{"compound": "Sb4 Se8 Si1", "space_group": "F-43m", "method": "r²SCAN+rVV10", "unit-cell volume [Å³]": 1497, "number of formula units Z": 4, "volume per atom [Å³]": 28.79}